DFT results

We ran r2SCAN+rVV10 shifted to the HSE06 gap on SbSe2 [Cm] and found that its calculated onset energy in excess of the band gap Eg is 0.41 eV, its direct absorption edge (α = 10 μm⁻¹) is 1.63 eV, its optical absorption coefficient for vertical transitions at a wavelength of 589 nm is 31 per μm and its limiting efficiency of a 0.5-micrometre-thick solar cell based on the direct absorption spectrum is 22.7 %.